First-principles data

Calculations on PdCu47Ge6 [P-6] with r2SCAN meta-GGA yield a unit cell volume (54 atoms) of 642.6 Å³.
With r2SCAN meta-GGA, we obtain for KPbBiF6 [Cmcm] a unit cell volume (36 atoms) of 601.6 Å³.
With PBE+D3(BJ), we obtain for AuScF$_4$ [Cmmm] a unit cell volume (Z = 2) of 200.5 Å³ and a volume per atom of 16.71 Å³.
With r2SCAN+rVV10, we obtain for C$_4$H$_9$N [P2$_1$/c] a unit cell volume (56 atoms) of 415.5 Å³.
Calculations on Ba$_2$CoSbO$_6$ [P4/mbm] with r2SCAN+U yield a unit cell volume (Z = 2) of 270.8 Å³ and a volume per atom of 13.54 Å³.
Calculations on Sn2SSe [R-3m] with PET-OMat-S (machine-learned potential) yield a unit cell volume (hexagonal axes) of 316.4 Å³ and a number of atoms in the cell of 12.
Calculations on Y2Ir3Al9 [C2/c] with r2SCAN meta-GGA yield a unit cell volume (Z = 4) of 927.9 Å³.
With r2SCAN+rVV10, we obtain for Eu$_7$Er$_8$VTe$_{16}$ [R$\bar{3}$m] a unit cell volume (hexagonal axes) of 2874 Å³ and a number of formula units Z of 3.
With DFT (PBEsol), we obtain for Hf$_3$TaN$_3$ [R3m] a unit cell volume (hexagonal axes) of 266.8 Å³ and a number of atoms in the cell of 21.
With r2SCAN+rVV10, we obtain for Tl$_2$TmNpSe$_4$ [P2/m] a unit cell volume of 231.0 Å³, a number of atoms in the cell of 8 and a volume per atom of 28.87 Å³.
Calculations on GeTe$_2$ [P$\bar{3}$m1] with WC yield a unit cell volume of 81.48 Å³ and a number of atoms in the cell of 3.
Calculations on Mn$_2$Ge [P4/nmm] with r2SCAN meta-GGA yield a unit cell volume (Z = 2) of 88.38 Å³.